* In0.8Si0.2O1.6 gate dielectric on GaN: r2SCAN with hybrid band edges (remark: a learned potential made the glass) hole injection barrier 1.30 eV